DFT (PBEsol) predicts that Ba$_{2}$CdAs$_{2}$ (space group Cmc2$_{1}$, no. 36) has a unit cell volume (Z = 4) of 628.6 Å³. r2SCAN meta-GGA predicts that Heusler Co$_{2}$VSi has a unit cell volume of 178.2 Å³ and a number of formula units Z of 4.